Task: estimate the DFT-r2SCAN result for tetragonal La$_2$Zn$_5$Al$_3$ (space group P$\bar{4}$m2, No. 115).
Answer: density of electronic states at ε$_F$ 0.40 per eV per atom